## In2GaB2N5 (R3m)
DFT-PBEsol results
calculated energy gap: 0.46 eV